With r2SCAN+rVV10, we obtain for the (110) Hf2OZr surface [No. 9] an E_surf of 2.34 J/m2. With r2SCAN+rVV10, we obtain for the (110) AuCuGaInTe4 surface [No. 82] an E_surf of 0.40 J/m2. With r2SCAN+rVV10, we obtain for the (100) In2Ir4Sb3Ta3 surface [No. 215] an E_surf of 2.15 J/m2. With vdW-DF3-opt2, we obtain for the (001) MoV11 surface [No. 71] (6.3 Å film) (remark: doubtful: it includes the strain energy of another functional's geometry) an E_surf of 2.83 J/m2. Calculations on the (11-20) surface of CsHgInCl6 [P312] (13.5 Å film) with r2SCAN yield an E_surf of 0.12 J/m2. With r2SCAN+rVV10, we obtain for the (221) surface of CsCl-type LuPd [Pm-3m] an E_surf of 1.58 J/m2. With r2SCAN, we obtain for the (11-20) Mg17NiO27Zn9 surface [No. 160] an E_surf of 2.17 J/m2. With r2SCAN, we obtain for the (001) surface of NpSb [Fm-3m] (12.2 Å film) an E_surf of 0.38 J/m2. Calculations on the (311) pyrite-type tin dioxide surface with r2SCAN yield an E_surf of 1.55 J/m2. Calculations on the (0001) Bi2HgS2Se2 surface [No. 166] with r2SCAN+D4 yield an E_surf of 0.13 J/m2. With r2SCAN, we obtain for the (111) ruthenium tetraphosphide surface [No. 14] (remark: may be polar) an E_surf of 1.43 J/m2. With r2SCAN, we obtain for the (0001) F2HLi6N6Tc3 surface [No. 194] (another cut) (remark: may be polar) an E_surf of 2.69 J/m2. Calculations on the (20-1) NiRh2Se4 surface [No. 12] (Se termination above Rh, Se and Ni) with r2SCAN yield an E_surf of 0.45 J/m2. With r2SCAN+U, we obtain for the (0001) surface of CoTiO3 [R-3] (ending in Co over 3 O) an E_surf of 0.96 J/m2. Calculations on the (11-20) surface of Mg2PtAl [P63/mmc] (10.9 Å film) with HSE06 (remark: doubtful: it includes the strain energy of another functional's geometry) yield an E_surf of 1.34 J/m2. With r2SCAN, we obtain for the (311) IrSiV6 surface [No. 210] an E_surf of 3.02 J/m2.